Computed values

* PdRh2Cu4Cr (space group P-4m2): PET-OMat-S (machine-learned potential) cell volume (8 atoms) 103.8 Å³
* GaInNSb (space group R3m): PBE cell volume (hexagonal axes, 12 atoms) 269.8 Å³, volume per atom 22.49 Å³
* B3N3I2 (space group Pc): r2SCAN+rVV10 cell volume (64 atoms) 1088 Å³
* GaInLa2O6 (space group R-3): LDA cell volume (hexagonal axes) 372.5 Å³, number of formula units Z 3, volume per atom 12.42 Å³
* VTi3Si2Ge2 (space group Pmmm): r2SCAN cell volume (Z = 1) 118.5 Å³
* HfRh5 (space group Cmmm): PET-OMat-S (machine-learned potential) cell volume (12 atoms) 179.5 Å³
* Pd9NbY2 (space group P4/mmm): r2SCAN cell volume (12 atoms) 197.8 Å³, volume per atom 16.48 Å³
* Nb2Ir2GaBi (space group I-42d): HSE06 cell volume (24 atoms) 462.9 Å³